PbZnOTe (P63mc) | r2SCAN | computed band-gap energy: 1.46 eV
YbTlS2 (R-3m) | r2SCAN | compression modulus: 48 GPa